Computed values

Ge₂P₂S₆ (space group Pc, No. 7), temp. 300 K
functional: r2SCAN+rVV10
frequency below which heat is carried (50%): 29 cm-1
frequency below which heat is carried (90%): 71 cm-1